DFT results

- Ba5In2Sb6 [Pbam, #55]: r²SCAN+rVV10 unit cell volume 988.3 Å³, number of atoms in the cell 26
- Y7InO12 [Pm]: SevenNet-0 (machine-learned potential) unit cell volume (20 atoms) 264.4 Å³
- Ga2AlN3 [Imm2]: GGA-PBE conventional cell volume 136.6 Å³, number of formula units Z 2, volume per atom 11.38 Å³
- pre-perovskite PbTiO3 [I4/m, #87]: r²SCAN+rVV10 volume of the conventional unit cell (40 atoms) 576.8 Å³
- Lu4N2TeSSe [Cm]: PET-MAD-S 1.6 (machine-learned potential) conventional cell volume 389.1 Å³, number of formula units Z 2
- Na2GaAlTe4 [I-42m]: r²SCAN+rVV10 volume of the conventional unit cell 456.0 Å³, number of formula units Z 2
- AlSb: GGA-PBEsol unit cell volume 234.7 Å³, number of atoms in the cell 8
- B1 ZrC: GGA-PBE unit cell volume (Z = 4) 103.9 Å³
- KNaLaNbO5 [P4/nmm, #129]: r²SCAN unit-cell volume (18 atoms) 277.7 Å³, volume per atom 15.43 Å³
- ZrSc2Al9 [P-3m1, #164]: r²SCAN unit cell volume 204.3 Å³, number of formula units Z 1
- Sc4S3 [Cmmm, #65]: r²SCAN cell volume V (14 atoms) 268.1 Å³
- Mg3ZnS3Se [P3m1]: MACE-MPA-0 (machine-learned potential) cell volume 187.4 Å³, number of formula units Z 1